compound; space group; case; theory; remark; result; lab value
GaPt3; I4/mcm; -; DFT (r2SCAN); -; "bare intraband plasma frequency ħω_p 4.05 eV; solar absorptance of an opaque sample 40 %; fraction of daylight transmitted by a 10-nm-thick film 12 %; average interband ε₂ between 800 and 2500 nm 40"; -
CaIrF6; C2/m; -; hybrid DFT (HSE06); -; calculated monolayer band gap 2.20 eV; -
GeBi2Sb2Te7; P-3m1; -2.25% [11-20] uniaxial strain; DFT (LDA); -; "total energy per atom referenced to zero strain 3.111 meV atom⁻¹; σ_uniaxial (tensile > 0) -1.441 GPa"; -
SrZn3Sb3; P63/m; -; r²SCAN+rVV10; -; "reflection dip wavelength λ_dip 710 nm; reflectivity at the dip 22 %"; -
HfRu(111) deposited on Hf2S(0001); -; -; r²SCAN+rVV10; -; "work per unit area to separate the interface into two free surfaces 4.80 J m-2; minimum interfacial distance 2.49 Å; work function of HfRu minus that of Hf2S -0.34 eV"; -
Sn2MnCuTe5; Cmc2_1; -; r²SCAN+rVV10; -; "PDOS(E_F) of copper 3d orbitals per eV per atom of Cu 0.36; PDOS(E_F) of manganese 3d orbitals per eV per atom of Mn 0.30; PDOS(E_F) of tin 5s orbitals per eV per atom of Sn 0.13; PDOS(E_F) of tin 5p orbitals per eV per atom of Sn 0.15; PDOS(E_F) of tellurium 5s orbitals per eV per atom of Te 0.012; PDOS(E_F) of tellurium 5p orbitals per eV per atom of Te 0.60"; -
AlFeSrSe4; P4/nbm; -; WC; -; "density of states N(E) averaged over approximately E_F ± 0.4 eV 0.420 states/eV per atom; spin polarization around the Fermi energy -8.10 %; maximum site-projected spin moment 3.307 μB"; -
Y4IrO3; Cmmm; -; DFT-PBEsol; -; V/N 16.1 Å³ per atom; -
chromium disilicide (CrSi2); Fddd; -; DFT (r2SCAN); -; formation energy per atom -0.20 eV per atom; CrSi2 (P6222): formation enthalpy -23 kcal/mol (298 K)
YPbTlF6; P4_2nm; -; DFT (r2SCAN); -; "E_hull 112 meV atom⁻¹; E_coh 4.76 eV per atom; mass per unit volume 5.60 g/cc; ΔE_f with SOC -3.108 eV per atom"; -
Ca3Ga4Si2; C2/m; -; DFT (r2SCAN); -; "Ga–Ga nearest-neighbor distance 2.41 Å; first-neighbor distance r(Ga–Si) 2.45 Å; first-neighbor distance r(Ca–Ga) 3.08 Å"; -
ZrV2C2; Immm; -; rVV10; -; calculated band gap 0.00 eV; -
Pb2Hf2ZrN3; I4/mmm; -; DFT (r2SCAN); -; "mass per unit volume 10.86 g/cc; DOS at the Fermi level 0.43 per eV per atom"; -
AuLaBaTeSe2; Cmcm; -; hybrid DFT (HSE06); -; "calculated E_g (direct) 1.82 eV; calculated energy gap including spin-orbit interaction 1.65 eV; calculated SOC-corrected minimum direct gap 1.72 eV"; -
IrPbF6; R-3; -; DFT-PBEsol; -; V/N 15.9 Å³ per atom; -
Hg4TeS3; Pmn2_1; -; r²SCAN + SOC; The undoped crystal's own electrons and holes change the coefficient by 10 μV/K or more up to 10¹⁹ per cm³ at 300 K, up to 10²⁰ at 600 K and up to 10²⁰ at 900 K, and the second set's often at heavier doping and lower temperature too. Those values, of which some even have their sign reversed, hang on the gap, and on giving electrons and holes the same relaxation time. r2SCAN usually makes a gap too narrow; "Seebeck coefficient S of the undoped material at 300 K -76 μV/K; Seebeck coefficient S of the undoped material at 600 K -70 μV/K; Seebeck coefficient S of the undoped material at 900 K -67 μV/K"; -
CuGa3As2Te2; P-4m2; -; r²SCAN+rVV10; -; "lattice thermal conductivity κ_a at 300 K from r2SCAN BTE calculations 15.66 W/m-K; κ_lat,b (300 K, BTE, r2SCAN) 15.66 W/m-K; c-axis lattice thermal conductivity at 300 K from the Boltzmann transport equation with r2SCAN 9.88 W/m-K; cutoff MFP giving half of the total lattice thermal conductivity at 300 K by the BTE with the r2SCAN meta-GGA 95.5 nm; isotropic average of the lattice thermal conductivity tensor at 300 K without isotopic disorder (phonon Boltzmann equation, r2SCAN meta-GGA) 14.10 W/m-K; four-phonon (4ph) share of scattering among the phonons responsible for heat transport at 300 K from the Peierls–Boltzmann equation in r2SCAN 12.3 %"; -
GaRhRuNb; I-4m2; -; DFT (r2SCAN); -; "PDOS(E_F) of niobium 4d orbitals per eV per atom of Nb 0.34; PDOS(E_F) of ruthenium 4d orbitals per eV per atom of Ru 0.32; PDOS(E_F) of rhodium 4d orbitals per eV per atom of Rh 0.29; PDOS(E_F) of gallium 4s orbitals per eV per atom of Ga 0.014; PDOS(E_F) of gallium 4p orbitals per eV per atom of Ga 0.14"; -
Cr5LiS8; Cm; -; r²SCAN shifted to the HSE06 gap; -; "static index of refraction (electronic only) 2.82; optical dielectric constant 7.97; RI at 589 nm 3.31; birefringence in the long-wavelength limit 0.136; birefringence at a wavelength of 589 nm 0.216; direct absorption edge (α = 1 μm⁻¹) 2.25 eV"; -
GaAu6Mg5; Immm; -; DFT (r2SCAN); -; "interband imaginary permittivity ε″ at 0.5 eV 99; interband imaginary permittivity ε″ at 0.75 eV 52; interband imaginary permittivity ε″ at 1 eV 38; interband imaginary permittivity ε″ at 1.25 eV 37; interband imaginary permittivity ε″ at 1.5 eV 37; interband imaginary permittivity ε″ at 2 eV 16"; -
ZnBeGe2As4; I-42m; V_Zn, at the defect's most favorable μ limit; r²SCAN with HSE06 band edges; -; formation energy with the Fermi level at midgap 1.98 eV; -
Ti2Cu2Nd2Ba2O11 (101); P4/mmm; terminated by a half layer of Nd, with CuO2 beneath; DFT (r2SCAN); 4f levels left out; direction-averaged surface stress (tensile positive) 1.5 N/m; -
Y8CuZn2; C2/m; -; DFT (r2SCAN); -; "stiffness matrix element C44 38.7 GPa; stiffness matrix element C55 8.2 GPa; stiffness matrix element C66 36.1 GPa; stiffness matrix element C15 0.1 GPa; stiffness matrix element C25 1.7 GPa; stiffness matrix element C35 -6.4 GPa"; -
Al4Ge3; P-4m2; spin-paired calculation; DFT (r2SCAN); -; "mass per unit volume 3.89 g/cc; E_coh 3.67 eV per atom; DOS at the Fermi level 0.247 per eV per atom"; -